TaTi₃Al₈ (#8) by PET-OMat-S (machine-learned potential) => volume of the unit cell (Z = 2) 383.4 Å³
PPbF₇ (#2) by rVV10 => volume of the unit cell (Z = 2) 228.2 Å³
Mn₅PdPt₄ (#12) by r²SCAN => volume of the unit cell (20 atoms) 293.8 Å³
Te (#12) by r²SCAN+rVV10 => volume of the unit cell (6 atoms) 192.1 Å³, volume per atom 32.02 Å³
Mg₄SSe₃ (#31) by DFT-LDA => volume of the unit cell 401.0 Å³, number of formula units Z 2
BaZnOS (#63) by MACE-MPA-0 (machine-learned potential) => volume of the unit cell 323.8 Å³, number of formula units Z 4
Hf₂MoRe₃ (#38) by r²SCAN => volume of the unit cell (24 atoms) 415.4 Å³
Sr₂CdBi₂ (#36) by HSE12s => volume of the unit cell (Z = 4) 717.8 Å³